DFT results

[r2SCAN] Ni5Pd4 (I4/mmm): number of electrons in occupied 3d states per Ni atom = 8.7, barycentre of the filled part of the Ni 3d band referenced to the Fermi energy = -2.15 eV, number of electrons in occupied 4d states per Pd atom = 9.3, barycentre of the filled part of the Pd 4d band referenced to the Fermi energy = -3.22 eV
[r²SCAN+rVV10] C2H2N8O3Pb (C2/c): number of electrons in occupied 2p states per O atom = 4.7, band center ε_2p − E_VBM of occupied O states = -3.53 eV, number of electrons in occupied 2p states per N atom = 2.9, band center ε_2p − E_VBM of occupied N states = -4.53 eV, number of electrons in occupied 1s states per H atom = 0.4, band center ε_1s − E_VBM of occupied H states = -7.11 eV